DFT results

At the r2SCAN+U level, yttrium chromite in Pnma shows a phonon cutoff frequency of 705 cm⁻¹, an average phonon frequency ⟨ω⟩ of 370 cm⁻¹, a Debye temperature from the mean phonon frequency of 711 K, a maximum phonon gap of 90 cm⁻¹, a ZPE of 68.9 meV atom⁻¹ and a specific heat c_v at 298 K of 0.499 kJ/(kg K).